DFT results

| compound | space group | system | functional | remark | result |
|---|---|---|---|---|---|
| Ca2PtGe | No. 11 | - | r2SCAN | - | width of the hyperbolic frequency range 0.00 eV; mean imaginary part of the interband dielectric function from 800 to 2500 nm 21 |
| Fe2(C2O4)(HPO4)2·2H2O | No. 2 | - | r²SCAN+U+rVV10 | - | bulk modulus B 43 GPa |
| SrPt2O6 | P-31m | - | r2SCAN | without LO-TO splitting | highest Γ-point phonon frequency 656 cm-1 |
| nitratine (sodium nitrate) | - | - | r2SCAN | - | frequency of the lowest Γ-point optical mode (negative values denote imaginary frequencies) 64.30 cm-1 |
| ScZr3N | No. 221 | - | r2SCAN | - | shear modulus 63.9 GPa; elastic modulus 164 GPa; Poisson's ratio 0.29; calculated density 5.80 g/cm³; bulk modulus (K) 128 GPa; universal anisotropic index 0.36 |
| Zr6TaIr5 | No. 65 | - | r2SCAN | - | total DOS at the Fermi energy calculated with SOC 0.57 per eV per atom; atomisation energy per atom including spin-orbit effects 6.82 eV atom⁻¹ |
| SrZnCdF6 | No. 149 | +2% biaxial strain in the (0001) plane | AM05 | - | energy relative to the unstrained structure 2.968 meV/atom; average in-plane stress (σ_xx + σ_yy)/2 (tensile > 0) 1.564 GPa |
| Na2GeTeO6 | No. 148 | - | MACE-MPA-0 (machine-learned potential) | - | frequency of the lowest Γ-point optical mode (negative values denote imaginary frequencies) 23.29 cm-1 |
| YSc2In3N6 | No. 164 | - | r2SCAN | - | frequency of the lowest Γ-point optical mode (negative values denote imaginary frequencies) 71.76 cm-1; lattice thermal conductivity at 300 K, averaged over x, y and z 8.540 W/mK; lattice thermal conductivity perpendicular to the c axis at 300 K 9.357 W/mK; lattice contribution to the c-axis thermal conductivity at 300 K 6.906 W/mK; κ_l,avg (300 K, no isotope scattering) 8.545 W/mK |
| Mg6GaBi | Amm2 | - | r2SCAN | - | EFG V_zz (Ga) 7.04 ×10²¹ V/m²; gallium electric field gradient (EFG) asymmetry parameter 0.12; Ga NQCC (absolute value) 29.1 MHz; maximum gallium nuclear quadrupole resonance (NQR) frequency 14.6 MHz; EFG V_zz (Bi) -8.06 ×10²¹ V/m²; bismuth electric field gradient (EFG) asymmetry parameter 0.80 |
| C6H8Br2O2S | P-1 | - | r²SCAN+rVV10 | - | E_hull 232 meV/atom; atomisation energy per atom 4.27 eV atom⁻¹; calculated density 2.23 g/cm³ |
| La2Pd4Al3Sn | P-4m2 | - | r2SCAN | - | unscreened Drude plasma energy 4.23 eV; lowest bare plasma energy over all polarisations 2.93 eV; energy of the lowest plasmon mode 12.16 eV; LSPR quality factor −ε′/ε″ (λ = 633 nm) 0.73; opaque-surface solar absorptance α_sol 36 %; luminous transmittance of a 10 nm thick film 38 % |
| CuAl3As2Se2 | No. 115 | - | PBEsol | - | harmonic average of the effective mass of holes over crystal directions 0.347 m₀; Voigt–Reuss–Hill shear modulus 33.28 GPa; Hill Young's modulus E_H 86.63 GPa; elastic stiffness coefficient c11 127.9 GPa; elastic stiffness coefficient c12 34.43 GPa |
| amorphous GePSeS (atomic ratio Ge:P:Se:S = 39:12:27:22) | - | - | r²SCAN+rVV10 | a learned potential made the glass; this method failed its lab check; its conductivities tend to be low | thermal conductivity (Allen-Feldman, 100 K) 0.176 W/mK; thermal conductivity (Allen-Feldman, 150 K) 0.192 W/mK; thermal conductivity (Allen-Feldman, 200 K) 0.200 W/mK; thermal conductivity (Allen-Feldman, 250 K) 0.203 W/mK; thermal conductivity (Allen-Feldman, 400 K) 0.208 W/mK; thermal conductivity (Allen-Feldman, 500 K) 0.209 W/mK |
| K2PdAs2 | No. 63 | - | r²SCAN+rVV10 | - | EFG V_zz (As) 13.7 ×10²¹ V/m²; arsenic electric field gradient (EFG) asymmetry parameter 0.02; As NQCC (absolute value) 103 MHz; maximum arsenic nuclear quadrupole resonance (NQR) frequency 51.3 MHz |
| Ag2BeGeS4 | No. 82 | erbium substituting for silver, site 2c at 0 0.5 0.25, in the growth that favours it most | r²SCAN with HSE06 band edges | further charges may be stable | defect formation enthalpy with the Fermi energy at midgap 2.36 eV |
| La3BiO3 | No. 12 | - | HSE06 + spin-orbit coupling | - | 600 K intrinsic carrier concentration 2.2e+16 cm⁻³; 900 K intrinsic carrier concentration 9.2e+17 cm⁻³ |
| MnNpO4(OH)2 | P-1 | - | r²SCAN shifted to the HSE06 gap | - | refractive index n at 46° from [010] (λ = 589 nm) 2.03; RI at 589 nm (vibration direction 22° from a) 2.65; refractive index at 589 nm at 43° to the c axis 2.97 |
| Mn5Se8 | No. 216 | - | HSE06 | - | calculated single-spin-channel band gap 2.53 eV |
| RbBaPS4 | No. 62 | at 300 K | r²SCAN+rVV10 | - | lattice thermal conductivity (κ_l) along [100] 0.37 W/mK; κ_lat (b axis) 0.52 W/mK; c-axis lattice thermal conductivity 0.40 W/mK |
| Th6Mn23-type Hf6Co23 | - | - | r2SCAN | - | stiffness coefficient c11 277 GPa; stiffness coefficient c12 133 GPa; stiffness coefficient c44 110 GPa |
| Hf3STe5 | No. 156 | - | vdW-DF | - | electronic density of states near the Fermi level (within about 0.2 eV) 0.189 states/eV per atom |
| LaNd5N6 | C2/m | - | r2SCAN | - | 5d orbital population per La atom (occupied states) 1.5; La 5d-band center vs. VBM (occupied states) -1.62 eV; 4f orbital population per La atom (occupied states) 0.2; La 4f-band center vs. VBM (occupied states) -1.16 eV; 5d orbital population per Nd atom (occupied states) 1.6; Nd 5d-band center vs. VBM (occupied states) -1.64 eV |
| Cu2BeSiTe4 | No. 82 | temperature: 300 | r²SCAN+rVV10 | - | κ_L along the highest-κ direction at 300 K (r2SCAN, BTE) 12.67 W/mK; mean κ_lat at 300 K with no phonon–isotope scattering (r2SCAN phonon BTE) 13.05 W/mK; proportion of heat-carrying phonon scattering due to four-phonon interactions in an r2SCAN BTE calculation at 300 K 13.1 %; MFP below which phonons contribute 50% of κ_lat at 300 K (r²SCAN, BTE) 174.9 nm; κ_L along a at 300 K (BTE, r2SCAN) 12.67 W/mK; κ_L along b at 300 K (r2SCAN, phonon BTE) 12.67 W/mK |
| VTe2 contact to WSi2N4 monolayer | - | - | r²SCAN+rVV10 | - | unrelaxed separation energy per unit area 0.300 J m⁻²; interlayer distance 3.602 Å; work function Φ of the contact 4.698 eV; vacuum-level shift ΔE_vac upon sheet adsorption -0.143 eV |
| Ag2TiO3 | C2/c | holes | HSE06 + spin-orbit coupling | - | peak relaxation-time-normalized power factor at 300 K 7.9 ×10¹⁰ W/(m K² s) |
| PtCu7 | No. 225 | - | r2SCAN | - | ω_max 264 cm-1; average phonon frequency 163 cm-1; Debye temperature from the mean lattice vibrational frequency 313 K; largest phonon band gap 0 cm-1; ZPE 30.3 meV/atom; constant-volume specific heat (Cv, 298 K) 0.295 kJ/(kg K) |
| BaTi on a-HfO2 | - | - | r2SCAN | a learned potential made the glass | work function of the separated electrode 2.48 eV; unrelaxed interfacial separation energy per unit area 2.65 J m⁻² |
| ordered Mg0.25Zn0.25Hg0.5Se0.25Te0.75 | No. 25 | - | SCAN | - | harmonic average of the effective mass of holes over crystal directions 0.102 m₀ |
| Tl2AgICl4 | No. 10 | - | r²SCAN+rVV10 | - | E_hull 91 meV/atom; atomisation energy per atom 2.62 eV atom⁻¹; calculated density 5.85 g/cm³; formation energy E_f calculated with spin–orbit coupling (SOC) -0.751 eV atom⁻¹ |
| K2Pu2O7 | No. 11 | - | r²SCAN+U | - | Bader partial charge averaged over K sites 0.88 e; Bader partial charge averaged over Pu sites 2.72 e; Bader partial charge averaged over O sites -1.03 e |
| MgHf2Au3 | P4/mmm | at 2.5 GPa | PBEsol | - | electronic density of states near the Fermi level (within about 0.2 eV) 0.730 states/eV per atom |